optB86b-vdW predicts that Cd$_2$SrBa$_3$S$_6$ in Cm (remark: doubtful: it includes the strain energy of another functional's geometry) has an energy of formation of -1.72 eV/atom.
DFT (r2SCAN) gives Ti3Mn4Ru2Ge3 in I4/mmm an energy of formation of -0.39 eV/atom.
RPA@r2SCAN predicts that Ti$_4$PtRh$_2$ in R$\bar{3}$m has an energy of formation of -0.61 eV/atom.
vdW-DF2 predicts that Mg3CuTi4N8 in P1 (remark: doubtful: it includes the strain energy of another functional's geometry) has an energy of formation of -1.26 eV/atom.